Computed values

Q: What does PET-MAD-S 1.6 (machine-learned potential) give for Ta2Ge (space group No. 139)?
A: The unit cell volume (Z = 2) is 102.9 Å³.

Q: What does r2SCANh give for ReIn7Ga24P32 (space group No. 215)?
A: The unit cell volume (Z = 1) is 1361 Å³.

Q: What does DFT (PBEsol) give for Cs2BaCdHgS4 (space group No. 8)?
A: The unit cell volume is 560.7 Å³ and the number of formula units Z is 2.

Task: estimate the DFT (r2SCAN) result for GaAl7Sb8 (space group Pmm2).
Answer: unit cell volume 471.6 Å³, number of formula units Z 1 and volume per atom 29.47 Å³

Task: estimate the SevenNet-l3i5 (machine-learned potential) result for CsBrF6 (space group R-3).
Answer: unit cell volume (hexagonal axes) 452.4 Å³, number of atoms in the cell 24 and volume per atom 18.85 Å³

Task: estimate the DFT (r2SCAN) result for A15 Nb3Te.
Answer: unit cell volume (Z = 2) 146.7 Å³

Q: What does PET-OMat-S (machine-learned potential) give for NaAc2RuSe6 (space group No. 225) (remark: not the ground state)?
A: The unit cell volume is 1039 Å³, the number of formula units Z is 4 and the volume per atom is 25.97 Å³.

Q: What does r2SCAN+rVV10 give for Mo3Te2S4 (space group No. 63)?
A: The unit cell volume (36 atoms) is 749.5 Å³ and the volume per atom is 20.82 Å³.

Task: estimate the DFT (r2SCAN) result for Cs2InBiI6 (space group Fm-3m).
Answer: unit cell volume 1989 Å³ and number of formula units Z 4

Q: What does DFT (r2SCAN) give for ilmenite nickel(II) titanate (space group No. 148)?
A: The unit cell volume (hexagonal axes) is 300.0 Å³, the number of formula units Z is 6 and the volume per atom is 10.00 Å³.

Task: estimate the GFN1-xTB (tight binding) result for TaSi3C4 (space group No. 156).
Answer: unit cell volume 95.41 Å³, number of atoms in the cell 8 and volume per atom 11.93 Å³

Q: What does vdW-DF-cx give for dicalcium cuprate (space group No. 71)?
A: The unit cell volume is 147.4 Å³ and the number of atoms in the cell is 12.